Computed values

| crystal | space group | method | result |
|---|---|---|---|
| Ti5GaAl2 | I4/mmm | r²SCAN | unscreened Drude ħω_p 3.25 eV; smallest eigenvalue of the unscreened plasma frequency tensor 2.53 eV; lowest plasmon excitation energy 16.56 eV; LSPR quality factor −ε′/ε″ (λ = 633 nm) 0.10; solar-weighted absorptance of an optically thick sample 41 %; visible transmittance T$_{vis}$ at a film thickness of 10 nm 25 % |
| AlCaYZn | F$\bar{4}$3m | r²SCAN | unscreened Drude ħω_p 3.95 eV; lowest plasmon excitation energy 12.31 eV; solar-weighted absorptance of an optically thick sample 42 %; visible transmittance T$_{vis}$ at a film thickness of 10 nm 22 %; mean imaginary dielectric constant ε₂ due to interband transitions at wavelengths of 800 to 2500 nm 30 |
| Po$_5$Tl$_2$ | C2/m | r2SCAN+rVV10 | unscreened Drude ħω_p 3.79 eV; smallest eigenvalue of the unscreened plasma frequency tensor 2.45 eV; lowest plasmon excitation energy 12.68 eV; LSPR quality factor −ε′/ε″ (λ = 633 nm) 0.03; solar-weighted absorptance of an optically thick sample 42 %; visible transmittance T$_{vis}$ at a film thickness of 10 nm 22 % |
| Hf$_5$S$_8$ | R$\bar{3}$m | r²SCAN | unscreened Drude ħω_p 3.99 eV; smallest eigenvalue of the unscreened plasma frequency tensor 3.76 eV; lowest plasmon excitation energy 20.66 eV; LSPR quality factor −ε′/ε″ (λ = 633 nm) 0.21; solar-weighted absorptance of an optically thick sample 57 %; visible transmittance T$_{vis}$ at a film thickness of 10 nm 76 % |
| SnY$_{12}$Zn$_6$ | Im$\bar{3}$ | r²SCAN | unscreened Drude ħω_p 1.48 eV; lowest plasmon excitation energy 12.70 eV; LSPR quality factor −ε′/ε″ (λ = 633 nm) 0.16; solar-weighted absorptance of an optically thick sample 42 %; visible transmittance T$_{vis}$ at a film thickness of 10 nm 28 %; mean imaginary dielectric constant ε₂ due to interband transitions at wavelengths of 800 to 2500 nm 38 |
| CaRh2Ga5 | Immm | r²SCAN | unscreened Drude ħω_p 4.76 eV; smallest eigenvalue of the unscreened plasma frequency tensor 4.19 eV; lowest plasmon excitation energy 14.34 eV; LSPR quality factor −ε′/ε″ (λ = 633 nm) 0.28; solar-weighted absorptance of an optically thick sample 37 %; visible transmittance T$_{vis}$ at a film thickness of 10 nm 24 % |
| AuLa | Pnma | r²SCAN | unscreened Drude ħω_p 2.79 eV; smallest eigenvalue of the unscreened plasma frequency tensor 2.53 eV; lowest plasmon excitation energy 11.28 eV; LSPR quality factor −ε′/ε″ (λ = 633 nm) 0.54; solar-weighted absorptance of an optically thick sample 39 %; visible transmittance T$_{vis}$ at a film thickness of 10 nm 37 % |
| CaC2-type ytterbium dicarbide | - | r²SCAN | unscreened Drude ħω_p 2.89 eV; smallest eigenvalue of the unscreened plasma frequency tensor 2.63 eV; lowest plasmon excitation energy 15.62 eV; LSPR quality factor −ε′/ε″ (λ = 633 nm) 0.37; solar-weighted absorptance of an optically thick sample 58 %; visible transmittance T$_{vis}$ at a film thickness of 10 nm 68 % |
| NaBa2OsO6 | Fm-3m | r²SCAN | unscreened Drude ħω_p 1.10 eV; lowest plasmon excitation energy 0.81 eV; width of the transparent window on the high-energy side of the plasmon 1.30 eV; solar-weighted absorptance of an optically thick sample 76 %; visible transmittance T$_{vis}$ at a film thickness of 10 nm 73 %; mean imaginary dielectric constant ε₂ due to interband transitions at wavelengths of 800 to 2500 nm 0.17 |
| RuCuZn | P4/nmm | r²SCAN | unscreened Drude ħω_p 5.22 eV; smallest eigenvalue of the unscreened plasma frequency tensor 3.49 eV; lowest plasmon excitation energy 13.43 eV; LSPR quality factor −ε′/ε″ (λ = 633 nm) 0.17; solar-weighted absorptance of an optically thick sample 35 %; visible transmittance T$_{vis}$ at a film thickness of 10 nm 13 % |
| Mg8Pt2Ge | C2/m | r²SCAN | unscreened Drude ħω_p 4.82 eV; smallest eigenvalue of the unscreened plasma frequency tensor 4.33 eV; lowest plasmon excitation energy 12.94 eV; LSPR quality factor −ε′/ε″ (λ = 633 nm) 0.44; solar-weighted absorptance of an optically thick sample 33 %; visible transmittance T$_{vis}$ at a film thickness of 10 nm 22 % |
| PdTa$_2$Ti | P4mm | r²SCAN | unscreened Drude ħω_p 5.16 eV; smallest eigenvalue of the unscreened plasma frequency tensor 4.09 eV; lowest plasmon excitation energy 13.32 eV; LSPR quality factor −ε′/ε″ (λ = 633 nm) 0.25; solar-weighted absorptance of an optically thick sample 36 %; visible transmittance T$_{vis}$ at a film thickness of 10 nm 21 % |
| BaLaZn$_4$ | Imm2 | r²SCAN | unscreened Drude ħω_p 3.16 eV; smallest eigenvalue of the unscreened plasma frequency tensor 2.75 eV; lowest plasmon excitation energy 11.08 eV; LSPR quality factor −ε′/ε″ (λ = 633 nm) 0.31; solar-weighted absorptance of an optically thick sample 36 %; visible transmittance T$_{vis}$ at a film thickness of 10 nm 27 % |
| Pd12GaBi3 | P4/mmm | r²SCAN | unscreened Drude ħω_p 3.15 eV; smallest eigenvalue of the unscreened plasma frequency tensor 2.55 eV; LSPR quality factor −ε′/ε″ (λ = 633 nm) 0.10; solar-weighted absorptance of an optically thick sample 37 %; visible transmittance T$_{vis}$ at a film thickness of 10 nm 13 %; width of the hyperbolic region 0.00 eV |
| Pt$_3$Sr$_2$ | Immm | r²SCAN | unscreened Drude ħω_p 3.60 eV; smallest eigenvalue of the unscreened plasma frequency tensor 2.38 eV; lowest plasmon excitation energy 10.91 eV; LSPR quality factor −ε′/ε″ (λ = 633 nm) 0.08; solar-weighted absorptance of an optically thick sample 51 %; visible transmittance T$_{vis}$ at a film thickness of 10 nm 43 % |
| Rh$_5$Si$_3$ | Pbam | r²SCAN | unscreened Drude ħω_p 2.83 eV; smallest eigenvalue of the unscreened plasma frequency tensor 2.29 eV; solar-weighted absorptance of an optically thick sample 44 %; visible transmittance T$_{vis}$ at a film thickness of 10 nm 19 %; mean imaginary dielectric constant ε₂ due to interband transitions at wavelengths of 800 to 2500 nm 35 |
| Ga$_2$Y | P6/mmm | r²SCAN | unscreened Drude ħω_p 4.77 eV; smallest eigenvalue of the unscreened plasma frequency tensor 4.18 eV; lowest plasmon excitation energy 14.08 eV; solar-weighted absorptance of an optically thick sample 50 %; visible transmittance T$_{vis}$ at a film thickness of 10 nm 26 %; width of the hyperbolic region 0.00 eV |
| CoPd$_2$Ti$_3$ | P4/mmm | r²SCAN | unscreened Drude ħω_p 4.08 eV; smallest eigenvalue of the unscreened plasma frequency tensor 2.73 eV; lowest plasmon excitation energy 12.00 eV; LSPR quality factor −ε′/ε″ (λ = 633 nm) 0.01; solar-weighted absorptance of an optically thick sample 42 %; visible transmittance T$_{vis}$ at a film thickness of 10 nm 32 % |
| Ge$_3$MgSr | Cmcm | r²SCAN | unscreened Drude ħω_p 4.11 eV; smallest eigenvalue of the unscreened plasma frequency tensor 3.28 eV; lowest plasmon excitation energy 13.60 eV; solar-weighted absorptance of an optically thick sample 50 %; visible transmittance T$_{vis}$ at a film thickness of 10 nm 32 %; width of the hyperbolic region 0.00 eV |
| CuIr$_3$Sn$_4$Sr$_2$ | P$\bar{4}$m2 | r²SCAN | unscreened Drude ħω_p 3.86 eV; smallest eigenvalue of the unscreened plasma frequency tensor 2.37 eV; lowest plasmon excitation energy 12.88 eV; LSPR quality factor −ε′/ε″ (λ = 633 nm) 0.52; solar-weighted absorptance of an optically thick sample 37 %; visible transmittance T$_{vis}$ at a film thickness of 10 nm 37 % |
| C$_2$Fr$_2$KO$_6$ | C2/m | r²SCAN | unscreened Drude ħω_p 0.36 eV; smallest eigenvalue of the unscreened plasma frequency tensor 0.28 eV; lowest plasmon excitation energy 0.29 eV; interband transition threshold 1.34 eV; width of the transparent window on the high-energy side of the plasmon 1.05 eV; solar-weighted absorptance of an optically thick sample 92 % |
| La3Cu2Ga7 | R-3m | r²SCAN | unscreened Drude ħω_p 3.75 eV; smallest eigenvalue of the unscreened plasma frequency tensor 3.34 eV; lowest plasmon excitation energy 13.26 eV; LSPR quality factor −ε′/ε″ (λ = 633 nm) 0.08; solar-weighted absorptance of an optically thick sample 37 %; visible transmittance T$_{vis}$ at a film thickness of 10 nm 14 % |
| LaScSn$_6$ | P4/mmm | r²SCAN | unscreened Drude ħω_p 6.32 eV; smallest eigenvalue of the unscreened plasma frequency tensor 6.19 eV; lowest plasmon excitation energy 13.62 eV; LSPR quality factor −ε′/ε″ (λ = 633 nm) 0.72; solar-weighted absorptance of an optically thick sample 25 %; visible transmittance T$_{vis}$ at a film thickness of 10 nm 17 % |
| Ag$_5$Al$_2$Mg | I4/mmm | r²SCAN | unscreened Drude ħω_p 7.68 eV; smallest eigenvalue of the unscreened plasma frequency tensor 7.52 eV; LSPR quality factor −ε′/ε″ (λ = 633 nm) 0.38; solar-weighted absorptance of an optically thick sample 27 %; visible transmittance T$_{vis}$ at a film thickness of 10 nm 22 %; width of the hyperbolic region 0.00 eV |